[GGA-PBEsol] fergusonite LuTaO4 (space group C2/c), bismuth at the lutetium position, sublattice concentration 1/4: energy of substitution = 6.35 eV
[r²SCAN shifted to the HSE06 gap] Th3AsN3 (space group R-3): n∞ = 2.94, optical dielectric constant = 8.65, index of refraction at 589 nm = 3.08, Δn (long-wavelength limit) = 0.044, refractive-index anisotropy at 589 nm = 0.185, E_onset (direct absorption, α = 1/μm) = 1.10 eV
[optB88-vdW] AlB2-type WB2 (space group P6/mmm): D(E) averaged from about 0.2 eV below to about 0.2 eV above EF = 0.494 states/eV per atom, average Fermi velocity = 6.832 10⁵ m/s
[PET-OMAD-S (machine-learned potential)] Ni2Ge (space group P6_3/mmc), -1.6% axial strain in the [11-20] direction: E(ε) − E(0) = 1.020 meV per atom, longitudinal stress in uniaxial tension (+) or compression (−) = -1.733 GPa